First-principles data

1. monoclinic LaNiTeO6 (C2), temp. 300 K: r2SCAN+U phonon thermal conductivity along the a axis 6.3 W/(m·K), lattice thermal conductivity along the b axis 6.2 W/(m·K), κL along c 6.1 W/(m·K)
2. monoclinic manganese vanadium selenide (Mn2VSe6) (C2/m), temp. 300 K: r2SCAN+rVV10 (remark: metallic, and in good metals electrons carry most of the heat; the lattice part leaves out scattering by electrons, so may be too high) phonon thermal conductivity along the a axis 3.4 W/(m·K), lattice thermal conductivity along the b axis 8.4 W/(m·K), κL along c 2.9 W/(m·K)